Calculated properties

compound & symmetry & theory & unit cell volume (8 atoms) [Å³] & volume per atom [Å³] \\
\hline
YAgTe2 & P-421m & PET-MAD-S 1.6 (machine-learned potential) & 238.6 & 29.82 \\